LaTl2Sn [P4/mmm] by r²SCAN => Fermi-level DOS including spin-orbit effects 0.70 per eV per atom
MgTi8O16 [P1] by r²SCAN+U shifted to the HSE06 gap => refractive index n (λ → ∞) 2.57, optical dielectric constant 6.59, refractive index at 589 nm 1.93, long-wavelength birefringence 0.223, Δn(589 nm) 0.479, photon energy at which the direct absorption coefficient reaches 1 μm⁻¹ 1.18 eV
hexagonal FrCoBr3 [P63/mmc, hexagonal] by HSE => theoretical Eg (direct) 3.85 eV, theoretical fundamental gap including spin–orbit effects 3.72 eV
trigonal Mo4Al2CN [P-31m, trigonal], on the lattice of Ta4Al2CN by r²SCAN => average nearest-neighbor distance ⟨dNN⟩ 2.330 Å, avg. NN distance at the Mo site (3 neighbors) 2.150 Å
tetragonal Mg2TiO4(001) by r²SCAN => surface formation energy 1.21 J m-2
tetragonal ZrIr2Cu [P4/mmm, tetragonal] by GGA-PBEsol => theoretical E_gap 0.00 eV
triclinic AcTcO4F2 [P1, triclinic] by r²SCAN => distance between the nearest technetium and oxygen atoms 1.71 Å, distance between the nearest actinium and fluorine atoms 2.42 Å
SrIr3Al2 [P6/mmm] by SevenNet-0 (machine-learned potential) => frequency of the lowest Γ-point optical mode (negative values denote imaginary frequencies) -113.9 1/cm
Ag4GeP10 [R3m] by r²SCAN => Ag RMS displacement per axis at 298 K 0.112 Å, Ge RMS displacement per axis at 298 K 0.102 Å, P RMS displacement per axis at 298 K 0.091 Å
rhombohedral CaZrSb2 [R-3m, rhombohedral] by r²SCAN+rVV10 => real relative permittivity (n² − k²) at 633 nm 2.9, imaginary dielectric function ε2(633 nm) 6.9
orthorhombic ScNiP [Pnma, orthorhombic] by r²SCAN with spin–orbit coupling (remark: The undoped crystal's own electrons and holes change the coefficient by 10 μV/K or more up to 10²⁰ per cm³ at 300 K, up to 10²⁰ at 600 K and up to 10²¹ at 900 K, and the second set's often at heavier doping and lower temperature too. Those values, of which some even have their sign reversed, hang on the overlap, and on giving electrons and holes the same relaxation time. r2SCAN can close a real gap. HSE06 gives these bands no gap) => undoped electrical conductivity over relaxation time along the a axis at 300 K 6.1 ×10¹⁸ per Ω m s, undoped electrical conductivity over relaxation time along the a axis at 600 K 8.3 ×10¹⁸ per Ω m s, undoped electrical conductivity over relaxation time along the a axis at 900 K 11 ×10¹⁸ per Ω m s, relaxation-time-normalized electrical conductivity of the undoped crystal parallel to the b axis at 300 K 19 ×10¹⁸ per Ω m s, relaxation-time-normalized electrical conductivity of the undoped crystal parallel to the b axis at 600 K 28 ×10¹⁸ per Ω m s, relaxation-time-normalized electrical conductivity of the undoped crystal parallel to the b axis at 900 K 38 ×10¹⁸ per Ω m s
tetragonal Ag2CdGeS4 [I-42m, tetragonal] by PET-MAD-S 1.6+D3(BJ) (machine-learned potential) => heat of formation -0.49 eV atom⁻¹